compound, space group, system, theory, remark, result, lab value
Zr3Cu4Ge2 (zirconium copper germanide), "P-62m, No. 189", -, DFT (r2SCAN), -, S_vib(50 K) 19.8 J/(mol K); S_vib(100 K) 87.3 J/(mol K); S_vib(200 K) 206.1 J/(mol K); S_vib(298 K) 288.0 J/(mol K); S_vib(600 K) 440.1 J/(mol K); S_vib(1000 K) 553.5 J/(mol K), -
Fe2Pd8Ge, C2/m, -, DFT (r2SCAN), -, convex hull distance ΔE_hull 44 meV/atom; crystal binding energy relative to isolated atoms 4.40 eV atom⁻¹; density of states at the Fermi level 0.48 per eV per atom; Sommerfeld parameter γ from the bare DOS at E_F 12.5 mJ/(mol K²); density 10.73 g cm⁻³, -
VRh3 intermetallic, "Pmmn, No. 59", -, DFT (r2SCAN), -, convex hull distance ΔE_hull 43 meV/atom; crystal binding energy relative to isolated atoms 5.63 eV atom⁻¹; density of states at the Fermi level 0.85 per eV per atom; Sommerfeld parameter γ from the bare DOS at E_F 8.00 mJ/(mol K²); density 11.1 g cm⁻³, -
Ce2Sc3Si4 (cerium scandium silicide), "Pnma, No. 62", -, DFT (r2SCAN), -, convex hull distance ΔE_hull 0.0 meV/atom; crystal binding energy relative to isolated atoms 5.13 eV atom⁻¹; density of states at the Fermi level 0.94 per eV per atom; Sommerfeld parameter γ from the bare DOS at E_F 19.89 mJ/(mol K²); density 4.55 g cm⁻³, -
iron-boron amorphous alloy (83 at.% Fe and 17 at.% B), -, -, DFT (r2SCAN), a learned potential made the glass, vibrational entropy S_vib at 300 K 3.05 k_B per atom; zero-point energy 47.2 meV/atom, -
NbMoCo8Al2 intermetallic, "P3m1, No. 156", -, PBEsol+DMFT, -, Sommerfeld coefficient γ 68.83 mJ/(mol K²), -
AuSb (gold antimonide), "Fm-3m, No. 225", -, "r2SCAN+rVV10, harmonic", -, "high-to-low edge ratio of the lowest-lying vibrational band gap at the r2SCAN level (1 if no gap opens) 1; vibrational zero-point energy at the r²SCAN level 16.0 meV/atom; S_vib(298 K, r2SCAN) 98.8 J/(mol K)", -
silver orthoborate (Ag3BO3), "R-3c, No. 167", -, DFT (r2SCAN), -, C_v(50 K) 56.7 J/(mol K); C_v(100 K) 86.1 J/(mol K); C_v(200 K) 114.8 J/(mol K); C_v(298 K) 131.6 J/(mol K); C_v(600 K) 156.8 J/(mol K); C_v(1000 K) 167.3 J/(mol K), -
Ag3SiO4, "R3c, No. 161", -, "r2SCAN, harmonic", -, "high-to-low edge ratio of the lowest-lying vibrational band gap at the r2SCAN level (1 if no gap opens) 1.15; vibrational zero-point energy at the r²SCAN level 58.2 meV/atom; S_vib(298 K, r2SCAN) 223.2 J/(mol K)", -
Gd2GeO5, "P21/c, No. 14", -, DFT (r2SCAN), -, S_vib(50 K) 13.6 J/(mol K); S_vib(100 K) 48.0 J/(mol K); S_vib(200 K) 118.4 J/(mol K); S_vib(298 K) 175.2 J/(mol K); S_vib(600 K) 296.0 J/(mol K); S_vib(1000 K) 393.6 J/(mol K), -
CaRh2Al2 intermetallic, "P4/nmm, No. 129", -, DFT (r2SCAN), -, convex hull distance ΔE_hull 89 meV/atom; crystal binding energy relative to isolated atoms 4.87 eV atom⁻¹; density of states at the Fermi level 0.36 per eV per atom; Sommerfeld parameter γ from the bare DOS at E_F 4.20 mJ/(mol K²); density 5.53 g cm⁻³, -
Li2PaNpS4 (lithium protactinium neptunium sulfide), "P2/m, No. 10", -, DFT (r2SCAN), -, convex hull distance ΔE_hull 52 meV/atom; crystal binding energy relative to isolated atoms 5.00 eV atom⁻¹; density of states at the Fermi level 0.36 per eV per atom; Sommerfeld parameter γ from the bare DOS at E_F 6.72 mJ/(mol K²); density 6.03 g cm⁻³; SOC-corrected formation energy -1.768 eV atom⁻¹, -
epsilon-titanium monoxide (TiO), -, +1.5% biaxial strain in the (0001) plane, PBEsol+DMFT, -, Sommerfeld coefficient γ 0.622 mJ/(mol K²), -
copper(III) oxide (Cu2O3), "Ia-3, No. 206", -, DFT (r2SCAN), -, convex hull distance ΔE_hull 92 meV/atom; crystal binding energy relative to isolated atoms 3.80 eV atom⁻¹; density of states at the Fermi level 0.47 per eV per atom; Sommerfeld parameter γ from the bare DOS at E_F 5.50 mJ/(mol K²); density 5.96 g cm⁻³, -
defect chalcopyrite mercury gallium telluride (HgGa2Te4), -, -, r2SCAN+rVV10, -, S_vib(50 K) 63.7 J/(mol K); S_vib(100 K) 141.4 J/(mol K); S_vib(200 K) 245.7 J/(mol K); S_vib(298 K) 312.2 J/(mol K); S_vib(600 K) 431.9 J/(mol K); S_vib(1000 K) 520.8 J/(mol K), -
MgFeIrO6, P-31c, -, r2SCAN+U, -, S_vib(50 K) 7.2 J/(mol K); S_vib(100 K) 30.6 J/(mol K); S_vib(200 K) 93.6 J/(mol K); S_vib(298 K) 153.0 J/(mol K); S_vib(600 K) 285.3 J/(mol K); S_vib(1000 K) 394.2 J/(mol K), -
Remeika phase Tb3Co4Sn13, -, -, DFT (r2SCAN), 4f levels left out, convex hull distance ΔE_hull 40 meV/atom; density of states at the Fermi level 0.35 per eV per atom; Sommerfeld parameter γ from the bare DOS at E_F 16.8 mJ/(mol K²); density 8.75 g cm⁻³; SOC-corrected formation energy -0.255 eV atom⁻¹, -
TiCo4Cu, F-43m, on the lattice of TiCo4Pt, PBEsol+DMFT, -, Sommerfeld coefficient γ 76.50 mJ/(mol K²), -
Ta2Mn21C6 (tantalum manganese carbide), "Fmm2, No. 42", -, DFT (r2SCAN), -, convex hull distance ΔE_hull 140 meV/atom; crystal binding energy relative to isolated atoms 4.47 eV atom⁻¹; density of states at the Fermi level 0.50 per eV per atom; Sommerfeld parameter γ from the bare DOS at E_F 33.9 mJ/(mol K²); density 8.43 g cm⁻³; SOC-corrected formation energy -0.009 eV atom⁻¹, -
K2LiZnF6 (potassium lithium zinc fluoride), "Fm-3m, No. 225", -, DFT (r2SCAN), -, convex hull distance ΔE_hull 0.0 meV/atom; crystal binding energy relative to isolated atoms 3.69 eV atom⁻¹; density of states at the Fermi level 0.43 per eV per atom; Sommerfeld parameter γ from the bare DOS at E_F 10.2 mJ/(mol K²); density 3.50 g cm⁻³, -
ZrCrAl intermetallic, "Imma, No. 74", -, DFT (r2SCAN), -, convex hull distance ΔE_hull 60 meV/atom; crystal binding energy relative to isolated atoms 4.56 eV atom⁻¹; density of states at the Fermi level 0.58 per eV per atom; Sommerfeld parameter γ from the bare DOS at E_F 4.11 mJ/(mol K²); density 5.34 g cm⁻³, -
RbFe2Br8 (rubidium iron bromide), "C2/m, No. 12", -, r2SCAN+U+rVV10, -, convex hull distance ΔE_hull 95 meV/atom; density of states at the Fermi level 0.11 per eV per atom; Sommerfeld parameter γ from the bare DOS at E_F 2.8 mJ/(mol K²); density 3.70 g cm⁻³, -
Pd2NiTe6 (palladium nickel telluride), "P-31m, No. 162", -, PBEsol+DMFT, -, Sommerfeld coefficient γ 9.090 mJ/(mol K²), -
Y5Pd2As (yttrium palladium arsenide), "I4/mcm, No. 140", -, DFT (r2SCAN), -, convex hull distance ΔE_hull 76 meV/atom; crystal binding energy relative to isolated atoms 4.81 eV atom⁻¹; density of states at the Fermi level 0.53 per eV per atom; Sommerfeld parameter γ from the bare DOS at E_F 9.92 mJ/(mol K²); density 6.19 g cm⁻³, -
FeAlTiO5, Cmc21, -, r2SCAN+U, -, S_vib(50 K) 3.2 J/(mol K); S_vib(100 K) 20.8 J/(mol K); S_vib(200 K) 72.0 J/(mol K); S_vib(298 K) 122.4 J/(mol K); S_vib(600 K) 237.6 J/(mol K); S_vib(1000 K) 333.6 J/(mol K), -
La2RuCuC (lanthanum ruthenium copper carbide), "P4/mmm, No. 123", -, DFT (r2SCAN), -, convex hull distance ΔE_hull 80 meV/atom; crystal binding energy relative to isolated atoms 5.35 eV atom⁻¹; density of states at the Fermi level 0.48 per eV per atom; Sommerfeld parameter γ from the bare DOS at E_F 5.65 mJ/(mol K²); density 6.95 g cm⁻³, -
K6MnS4 (potassium manganese sulfide), "P63mc, No. 186", -, r2SCAN+rVV10, -, S_vib(50 K) 47 J/(mol K); S_vib(100 K) 147 J/(mol K); S_vib(200 K) 302 J/(mol K); S_vib(298 K) 405 J/(mol K); S_vib(600 K) 592 J/(mol K); S_vib(1000 K) 730 J/(mol K), -
Hf2Te3 (hafnium telluride), "C2/m, No. 12", -, r2SCAN+rVV10, -, convex hull distance ΔE_hull 48 meV/atom; crystal binding energy relative to isolated atoms 5.05 eV atom⁻¹; density of states at the Fermi level 0.39 per eV per atom; Sommerfeld parameter γ from the bare DOS at E_F 4.60 mJ/(mol K²); density 8.95 g cm⁻³; SOC-corrected formation energy -0.864 eV atom⁻¹, -
baddeleyite-type NbNO, P21/c, -, PET-OMAD-S (machine-learned potential), -, minimum optical phonon frequency ω_min at the Γ point (imaginary modes negative) 167.3 1/cm; orientation-averaged linear thermal expansion coefficient α_L(300 K) 4.957 ppm/°C; Gruneisen gamma at 300 K 1.345; C_p at 300 K 54.15 J/(mol K); 298.15 K entropy 45.21 J/(mol K), -
Y6SnAs3S2, "C2/m, No. 12", -, DFT (r2SCAN), -, convex hull distance ΔE_hull 44 meV/atom; crystal binding energy relative to isolated atoms 5.34 eV atom⁻¹; density of states at the Fermi level 0.23 per eV per atom; Sommerfeld parameter γ from the bare DOS at E_F 6.5 mJ/(mol K²); density 5.31 g cm⁻³; SOC-corrected formation energy -1.803 eV atom⁻¹, -
Sr2Pt3Zn4In intermetallic, "P-4m2, No. 115", -, DFT (r2SCAN), -, convex hull distance ΔE_hull 50 meV/atom; crystal binding energy relative to isolated atoms 3.55 eV atom⁻¹; density of states at the Fermi level 0.39 per eV per atom; Sommerfeld parameter γ from the bare DOS at E_F 9.1 mJ/(mol K²); density 9.31 g cm⁻³; SOC-corrected formation energy -0.632 eV atom⁻¹, -
zirconium disulfide (ZrS2), "P63mc, No. 186", -, r2SCAN+rVV10, -, C_v(50 K) 13.8 J/(mol K); C_v(100 K) 36.3 J/(mol K); C_v(200 K) 60.0 J/(mol K); C_v(298 K) 67.5 J/(mol K); C_v(600 K) 72.9 J/(mol K); C_v(1000 K) 74.1 J/(mol K), ZrS2 (P-3m1): heat capacity = 68.8 J/(mol K) (298 K)